Simulation summary

Q: What does MS-PBEl give for the point defect C<sub>i</sub>[0] in cubic RuAl<sub>12</sub> (space group No. 204) (26 atoms per supercell)?
A: The electronic DOS in a window of about ±0.4 eV centered on the Fermi energy is 0.309 states/eV per atom.

Q: What does DFT-PBEsol give for the point defect Ca<sub>Y</sub> in trigonal Mg<sub>3</sub>Y<sub>3</sub>PdGa<sub>2</sub> (space group No. 157) (1 out of 9)?
A: The electronic DOS in a window of about ±0.4 eV centered on the Fermi energy is 0.754 states/eV per atom.

Q: What does rVV10 give for monoclinic Hf<sub>3</sub>TaS<sub>2</sub>Te<sub>5</sub>Se (space group No. 6) ((010)-plane biaxial strain: +3%)?
A: The electronic DOS in a window of about ±0.4 eV centered on the Fermi energy is 0.412 states/eV per atom, the E<sub>strain</sub> is 9.743 meV atom⁻¹ and the mean in-plane stress (negative in compression) is 1.742 GPa.

Q: What does DFT-PBEsol give for a neutral Zn vacancy (site 1 of 3) in MgAu6Zn5 (space group C2/m) (24-atom cell) (remark: doubtful)?
A: The electronic DOS in a window of about ±0.4 eV centered on the Fermi energy is 0.248 states/eV per atom.

Q: What does DFT-PBEsol give for trigonal Hf<sub>2</sub>Sn<sub>2</sub>S<sub>2</sub>Se<sub>5</sub>Te (space group No. 156) (superlattice with 2/2 periodicity)?
A: The electronic DOS in a window of about ±0.4 eV centered on the Fermi energy is 0.144 states/eV per atom.

Q: What does DFT-r2SCAN give for W3C (space group Pnma) (on the lattice of Cr3C)?
A: The electronic DOS in a window of about ±0.4 eV centered on the Fermi energy is 0.365 states/eV per atom, the modulus of rigidity (Hill average) is 347.0 GPa, the VRH Young's modulus is 935.7 GPa, the Poisson's ratio (Voigt–Reuss–Hill average) is 0.348, the longitudinal sound velocity v<sub>l</sub> (polycrystalline) is 7.805 km s⁻¹ and the isotropic aggregate V<sub>S</sub> is 3.764 km s⁻¹.

Task: estimate the OFR2 result for Ta8CoSi3 (space group P422).
Answer: electronic DOS in a window of about ±0.4 eV centered on the Fermi energy 0.649 states/eV per atom

Q: What does MS1 give for monoclinic Y<sub>6</sub>As<sub>2</sub>SbBi<sub>3</sub> (space group No. 12) (-4.5% strain applied along the [100] axis)?
A: The electronic DOS in a window of about ±0.4 eV centered on the Fermi energy is 0.151 states/eV per atom.

Task: estimate the DFT (LDA) result for the point defect Rh<sub>Mn</sub> in full-Heusler MnCo<sub>2</sub>Si (1 out of 8).
Answer: electronic DOS in a window of about ±0.4 eV centered on the Fermi energy 0.587 states/eV per atom, spin polarization near the Fermi level 6.76 %, net spin magnetic moment per cell 37.86 μB and largest single-site spin moment (m<sub>max</sub>) 2.843 μB

Task: estimate the DFT (LDA) result for Mn5FePt2Ni8 (space group P-1) (-3% biaxial strain in the (001) plane) (remark: doubtful).
Answer: electronic DOS in a window of about ±0.4 eV centered on the Fermi energy 1.290 states/eV per atom, spin polarization near the Fermi level 13.14 % and largest single-site spin moment (m<sub>max</sub>) 2.489 μB

Q: What does SG4 give for rhombohedral W<sub>4</sub>Cr<sub>9</sub> (space group No. 166) ((0001)-plane biaxial strain: -2.4%)?
A: The electronic DOS in a window of about ±0.4 eV centered on the Fermi energy is 1.091 states/eV per atom.

Q: What does DFT-r2SCAN give for Bi substituting for Ti (14-fold site) in Ti2Ni (space group Fd-3m) (1 in 16)?
A: The electronic DOS in a window of about ±0.4 eV centered on the Fermi energy is 1.175 states/eV per atom.

Q: What does DFT-PBEsol give for monoclinic Pd<sub>5</sub>Au<sub>7</sub> (space group No. 12)?
A: The electronic DOS in a window of about ±0.4 eV centered on the Fermi energy is 0.697 states/eV per atom.

Task: estimate the DFT-r2SCAN result for the point defect Lu<sub>Ca</sub> (12-fold site) in trigonal Ca<sub>3</sub>Au<sub>2</sub>Zn<sub>2</sub>Sb<sub>4</sub> (space group No. 164) (1 out of 9).
Answer: electronic DOS in a window of about ±0.4 eV centered on the Fermi energy 0.256 states/eV per atom

Q: What does HSEsol give for monoclinic YGe (space group No. 11)?
A: The electronic DOS in a window of about ±0.4 eV centered on the Fermi energy is 0.396 states/eV per atom and the Γ-point frequency of the computational cell's topmost phonon branch is 217.9 1/cm.

Q: What does optB88-vdW give for trigonal AgZn<sub>7</sub>Ga<sub>4</sub> (space group No. 164)?
A: The electronic DOS in a window of about ±0.4 eV centered on the Fermi energy is 0.269 states/eV per atom.